With r²SCAN+rVV10, we obtain for C2As2F12N2Te4 (space group P21/c) (at 4 GPa) a calculated energy gap of 1.52 eV.
Calculations on a (001) slab of Ru$_3$Rh$_2$CoAl$_6$ (space group Immm) (thickness t = 18.8 Å) with LDA yield a calculated energy gap of 0.00 eV.